Simulation summary

1. Gd4Te7 (P-4m2): r2SCAN+rVV10 volume of the unit cell 336.5 Å³, number of atoms in the cell 11, volume per atom 30.59 Å³
2. monoclinic tantalum palladium telluride Ta3Pd3Te14 (P21/m, No. 11): r2SCAN+rVV10 unit-cell volume 1094 Å³, number of atoms in the cell 40
3. orthorhombic vanadium indium boride V2InB2 (Cmmm, No. 65): SevenNet-0 (machine-learned potential) (remark: doubtful: it relaxed to a cell whose proportions differ from the given one's by over 8%) volume of the unit cell 115.6 Å³, number of formula units Z 2
4. BaGeTeO6 (P-6c2): r2SCAN+rVV10 conventional cell volume 260.6 Å³, number of formula units Z 2
5. trigonal zinc mercury selenide ZnHgSe2 (P3m1, No. 156): PBEsol+U+D4 unit cell volume (8 atoms) 200.6 Å³
6. hexagonal nickel silicide Ni2Si3 (P63/mmc, No. 194): r²SCAN volume of the conventional unit cell (Z = 2) 128.3 Å³
7. cubic iron nickel selenide FeNi2Se4 (Fd-3m, No. 227): PBEsol unit-cell volume 934.9 Å³, number of atoms in the cell 56
8. BaInBi (P3m1): r2SCAN+rVV10 unit cell volume (3 atoms) 111.4 Å³